Calculated properties

formula & symmetry & system & method & remark & result \\
\hline
La3AlO6 & Cmc21 & Mg on Al's site & DD-RSH-CAM & - & (0/+1) donor level above the valence band 1.30 eV; donor ionization energy (0/+1) 5.86 eV; acceptor ionization energy (−1/0) 2.05 eV; (−1/0) acceptor level below the conduction band 5.10 eV \\
2H-WSe$_2$ & P6$_3$/mmc & V$_{Se}$ & r2SCAN+rVV10 with HSE06 band edges & - & acceptor ionization energy (−1/0) 1.16 eV; (−1/0) acceptor level below the conduction band 0.34 eV \\
monoclinic ZnCu$_2$SiS$_4$ & Pc & V$_{S}$, Wyckoff site 2a, x = 0.62, y = 0.14, z = 0.99 & HSE06 hybrid DFT & - & (0/+2) transition level above the valence band 0.33 eV; (0/+2) transition level below the conduction band 2.72 eV; acceptor ionization energy (−1/0) 2.18 eV; (−1/0) acceptor level below the conduction band 0.88 eV; (−2/−1) double acceptor level above the valence band 2.34 eV; (−2/−1) double acceptor level below the conduction band 0.71 eV \\
trigonal lithium indium molybdenum oxide LiInMo$_3$O$_8$ & P3m1 & Li$_{In}$ & DD-RSH-CAM & further charges may be stable & (−2/−1) double acceptor level above the valence band 1.24 eV; (−2/−1) double acceptor level below the conduction band 1.90 eV \\
orthorhombic Y$_3$O$_4$Br & Cmcm & Mg$_{Y}$, 4c position, (x, y, z) = (0, 0.38, 0.25) & r2SCAN with HSE06 band edges & - & acceptor ionization energy (−1/0) 1.14 eV; (−1/0) acceptor level below the conduction band 4.64 eV \\
hexagonal cadmium selenide CdSe & P6$_3$mc & In$_{Cd}$, 2b position, fractional coordinates 1/3, 2/3, 0.25 & r2SCAN+rVV10 with HSE06 band edges & - & (0/+1) donor level above the valence band 1.54 eV; donor ionization energy (0/+1) 0.02 eV \\
Sr6SeS5 & C2/m & Cl on S's site, site 4g at 0 0.33 0 & r2SCAN+rVV10 with HSE06 band edges & - & (0/+1) donor level above the valence band 3.30 eV; donor ionization energy (0/+1) 0.05 eV \\
beta-Si$_3$N$_4$ & - & Ge$_{Si}$–V$_{N}$ & HSE06 hybrid DFT & - & (−2/−1) double acceptor level above the valence band 4.74 eV; (−2/−1) double acceptor level below the conduction band 1.03 eV; (−3/−2) triple acceptor level above the valence band 4.78 eV; (−3/−2) triple acceptor level below the conduction band 0.99 eV \\
low quartz (SiO$_2$) & - & As$_{Si}$ & PBE0 & - & (−1/+1) transition level above the valence band 4.78 eV \\
CaB4O7 & Pmn21 & Li on Ca's site & DD-RSH-CAM & further charges may be stable & acceptor ionization energy (−1/0) 2.36 eV; (−1/0) acceptor level below the conduction band 8.68 eV \\
CaAgBi & P63mc & Li on Ca's site & r2SCAN+rVV10 with HSE06 band edges & - & acceptor ionization energy (−1/0) 0.00 eV; (−1/0) acceptor level below the conduction band 0.12 eV \\
Zn2SiO4-III & Pnma & F on O's site, site 8d at 0.16 0.55 0.8 & r2SCAN with HSE06 band edges & further charges may be stable & (−1/+1) transition level above the valence band 4.50 eV; (−1/+1) transition level below the conduction band 0.21 eV \\
wurtzite AlN & P6$_3$mc & Ge$_{Al}$–Sc$_{Al}$ & PBE0 & some electrons of Ge_Al–Sc_Al(-2) may be the host's own & (−2/−1) double acceptor level above the valence band 5.97 eV \\
zinc-blende CdTe & F$\bar{4}$3m & V$_{Cd}$–V$_{Cd}$ & r2SCAN meta-GGA & v_Cd–v_Cd(0) can rearrange into a lower defect; the host may rearrange around v_Cd–v_Cd(0); v_Cd–v_Cd can rearrange into a lower defect & (−2/0) transition level above the valence band 0.49 eV \\
monoclinic yttrium molybdenum oxide Y$_2$Mo$_4$O$_{15}$ & P2$_1$/c & H$_{i}$ & HSE06 hybrid DFT & further charges may be stable & (0/+1) donor level above the valence band 3.51 eV; donor ionization energy (0/+1) 1.29 eV \\
rutile SnO$_2$ & - & Ga$_{Sn}$–Ga$_{Sn}$ & PBE0 & - & acceptor ionization energy (−1/0) 1.03 eV; (−2/−1) double acceptor level above the valence band 1.84 eV \\